With r2SCAN+U+rVV10 shifted to the HSE06 gap, we obtain for tetragonal K3Mn2I2Cl5 in I4/mmm a long-wavelength refractive index of 1.79, an ε_inf of 3.22, a real part of the complex refractive index at 589 nm of 1.83, a long-wavelength Δn of 0.038, a birefringence (λ = 589 nm) of 0.045 and a νd of 31.
Calculations on monoclinic NaCaB5O9 in P21/c with r2SCAN shifted to the HSE06 gap yield a long-wavelength refractive index of 1.59, an ε_inf of 2.51, a real part of the complex refractive index at 589 nm of 1.60, a long-wavelength Δn of 0.050, a birefringence (λ = 589 nm) of 0.052 and a νd of 80.
With r2SCAN shifted to the HSE06 gap+SOC, we obtain for cubic thallium platinum oxide (TlPt3O4) in Fm-3m a long-wavelength refractive index of 3.14, an ε_inf of 9.89, a real part of the complex refractive index at 589 nm of 3.79, an optical absorption edge at 1 μm⁻¹ (direct transitions only) of 1.73 eV, a calculated optical absorption onset relative to Eg of 0.20 eV and an optical absorption edge at 10 μm⁻¹ (direct transitions only) of 2.41 eV.
Calculations on BaAgAuSe2 in Cmme with r2SCAN+rVV10 shifted to the HSE06 gap yield a long-wavelength refractive index of 2.86, an ε_inf of 8.16, a real part of the complex refractive index at 589 nm of 3.34, a long-wavelength Δn of 0.350, a birefringence (λ = 589 nm) of 0.778 and an optical absorption edge at 1 μm⁻¹ (direct transitions only) of 1.90 eV.
Calculations on Ni2MnO2(BO3) in Pbam with r2SCAN+U shifted to the HSE06 gap yield a long-wavelength refractive index of 2.04, an ε_inf of 4.17, a real part of the complex refractive index at 589 nm of 2.12, a long-wavelength Δn of 0.168, a birefringence (λ = 589 nm) of 0.215 and an optical absorption edge at 1 μm⁻¹ (direct transitions only) of 2.75 eV.
Calculations on tetragonal lead vanadium fluoride (PbVF5) in I4/m with r2SCAN+U shifted to the HSE06 gap yield a long-wavelength refractive index of 1.67, an ε_inf of 2.79, a real part of the complex refractive index at 589 nm of 1.70, a long-wavelength Δn of 0.029, a birefringence (λ = 589 nm) of 0.042 and a νd of 37.
Calculations on K3ErY2O6 in C2/m with r2SCAN shifted to the HSE06 gap yield a long-wavelength refractive index of 1.79, an ε_inf of 3.22, a real part of the complex refractive index at 589 nm of 1.82, a long-wavelength Δn of 0.066, a birefringence (λ = 589 nm) of 0.071 and a νd of 44.
With r2SCAN shifted to the HSE06 gap+SOC, we obtain for monoclinic Bi(IO3)3 in P21/c a long-wavelength refractive index of 2.14, an ε_inf of 4.57, a real part of the complex refractive index at 589 nm of 2.21, a long-wavelength Δn of 0.111, a birefringence (λ = 589 nm) of 0.122 and a νd of 20.